DFT results

We ran r2SCAN on Pd5Pt3Si4 in I-42m and found that its unit cell volume (Z = 2) is 368.3 Å³.
When CdHg3Se4 in I-42m is calculated with r2SCAN, the unit-cell volume is 470.0 Å³ and the number of atoms in the cell is 16.
We ran HSE06 on CdMgSe4Zn2 in Cm and found that its cell volume V is 405.4 Å³ and its number of formula units Z is 2.
We ran r²SCAN+rVV10 on CuPtSe2 in Immm and found that its cell volume V (8 atoms) is 159.1 Å³.
We ran PBEsol on AgAl9CuIr in P4mm and found that its volume of the unit cell (Z = 1) is 181.8 Å³ and its volume per atom is 15.15 Å³.
When zincblende CoN is calculated with r2SCAN, the unit-cell volume is 75.14 Å³, the number of atoms in the cell is 8 and the volume per atom is 9.392 Å³.
We ran PBEsol on Ba2O6SnTi in Fm-3m and found that its conventional cell volume is 530.4 Å³ and its number of atoms in the cell is 40.
We ran r2SCAN on HgMoIr2 in P4/mmm and found that its unit cell volume (Z = 1) is 63.71 Å³.
We ran PBE+U on Na3LiFeO3 in Cc and found that its conventional cell volume (Z = 4) is 452.2 Å³.
We ran PBE on AlGaN3Sc in P3m1 and found that its volume of the unit cell is 59.68 Å³, its number of formula units Z is 1 and its volume per atom is 9.947 Å³.
When O2P2Sr5 in P4_2/mbc is calculated with r2SCAN, the volume of the unit cell (72 atoms) is 1754 Å³.
When AlF6InPb in P312 is calculated with rMS-RPBEl (remark: doubtful: it relaxed to a cell whose proportions differ from the given one's by over 8%), the cell volume V (Z = 1) is 178.8 Å³.
We ran PET-OMAD-S (machine-learned potential) on In2NP in R3m and found that its volume of the unit cell (hexagonal axes, Z = 3) is 242.1 Å³.
When Ca2FeLiN2 in P4_2/mnm is calculated with r2SCAN, the unit cell volume is 188.4 Å³, the number of formula units Z is 2 and the volume per atom is 15.70 Å³.
When orthoferrite FeO3Sm is calculated with r2SCAN, the cell volume is 232.2 Å³ and the number of atoms in the cell is 20.
We ran r2SCAN on MgSbS in Pmn21 and found that its unit-cell volume is 139.0 Å³, its number of formula units Z is 2 and its volume per atom is 23.17 Å³.
When LiLu2NbO6 in P2_1/c is calculated with PBEsol, the volume of the unit cell (20 atoms) is 228.2 Å³ and the volume per atom is 11.41 Å³.
When Ti5Pb in P2/m is calculated with HISS, the volume of the unit cell (6 atoms) is 108.5 Å³.
When Mo2Si6W in Immm is calculated with MACE-MPA-0 (machine-learned potential), the unit cell volume is 243.9 Å³ and the number of formula units Z is 2.
When F2Ge6H18N2Pd in C2/m is calculated with r²SCAN+rVV10, the volume of the unit cell (Z = 2) is 691.4 Å³.
When Mn3Se6Si2 in P-31c is calculated with r2SCAN, the conventional cell volume is 494.6 Å³ and the number of formula units Z is 2.
We ran r2SCAN on RbMoO3F in Cm and found that its conventional cell volume (Z = 2) is 194.8 Å³.
When Rh3Sn4 in P-1 is calculated with r2SCAN, the volume of the conventional unit cell is 139.7 Å³, the number of formula units Z is 1 and the volume per atom is 19.96 Å³.
When Mg2Zr7 in P-31m is calculated with r2SCAN, the unit cell volume (9 atoms) is 210.8 Å³.
We ran optB88-vdW on ScTi2InC in P4/mmm and found that its conventional cell volume (5 atoms) is 81.78 Å³.
When tetragonal CsO2 is calculated with LDA, the volume of the unit cell (Z = 2) is 122.3 Å³ and the volume per atom is 20.38 Å³.
When HgMgSeTe in P3m1 is calculated with PBEsol, the volume of the conventional unit cell is 245.1 Å³, the number of formula units Z is 2 and the volume per atom is 30.64 Å³.
We ran SOGGA on Cu3BiTe4 in P-43m and found that its cell volume V (8 atoms) is 220.0 Å³.
When Ga3Ir2NiTi3 in P-62m is calculated with HSE06, the unit cell volume is 130.2 Å³ and the number of formula units Z is 1.
We ran r2SCAN on VNi2Al2Ga in I4/mmm and found that its volume of the unit cell (Z = 4) is 299.5 Å³.
We ran PBEsol on Al5As2Bi2N in R3m and found that its cell volume V (hexagonal axes) is 699.3 Å³ and its number of atoms in the cell is 30.
We ran r2SCAN on In2Mn3Pd2Rh4Sn in Pmmn and found that its volume of the conventional unit cell (Z = 2) is 374.2 Å³.